YbPu(BO3)2 (R-3) by r²SCAN+U => calculated band gap in the semiconducting spin channel 4.38 eV
Rb2LaCu3F12 (R-3m) by r2SCAN meta-GGA => calculated band gap in the semiconducting spin channel 4.78 eV
Rb3PaPu2Se6 (C2/m) by r²SCAN+rVV10 => calculated band gap in the semiconducting spin channel 3.02 eV